First-principles data

a-Tm<sub>0.7</sub>Al<sub>0.3</sub>O<sub>0.91</sub>N<sub>0.39</sub> on a GaN substrate / r2SCAN with hybrid band edges (remark: a learned potential made the glass; 4f levels left out) / VBM of GaN relative to Tm<sub>0.7</sub>Al<sub>0.3</sub>O<sub>0.91</sub>N<sub>0.39</sub> -0.164 eV
largely disordered BeHf/a-ZrO<sub>2</sub> interface, interfacial oxygen 4.5 nm⁻² / r2SCAN with HSE06 band edges (remark: a learned potential made the glass; doubtful) / p-type Schottky barrier height 4.329 eV
crystalline Ta<sub>3</sub>Ir/a-HfSiO<sub>4</sub> interface, interfacial oxygen 4.5 nm⁻² / r2SCAN with HSE06 band edges (remark: a learned potential made the glass; doubtful) / p-type Schottky barrier height 4.281 eV
amorphous Hf0.7Ti0.3O2 on 4H-SiC / r2SCAN with hybrid band edges (remark: a learned potential made the glass) / VBM of 4H-SiC relative to Hf<sub>0.7</sub>Ti<sub>0.3</sub>O<sub>2</sub> 1.987 eV
Ba<sub>3</sub>Ca/a-HfO<sub>2</sub> interface / r2SCAN with HSE06 band edges (remark: a learned potential made the glass; doubtful) / p-type Schottky barrier height 4.65 eV
crystalline Mo<sub>3</sub>Ta/a-ZrO<sub>2</sub> interface, interfacial oxygen 2 nm⁻² / r2SCAN with HSE06 band edges (remark: a learned potential made the glass; doubtful) / p-type Schottky barrier height 3.954 eV
amorphous Zn0.8B0.2O1.1 on GaN / r2SCAN with hybrid band edges (remark: a learned potential made the glass) / VBM of GaN relative to Zn<sub>0.8</sub>B<sub>0.2</sub>O<sub>1.1</sub> 0.754 eV
Y/InGaAs<sub>2</sub>(001) Schottky junction / r2SCAN with HSE06 band edges (remark: this method failed a lab check: a barrier's change between two contacts on one III–V crystal; this method failed a lab check: a barrier's change between two nitrides or other such compounds on Si or Ge) / p-type Schottky barrier height 0.82 eV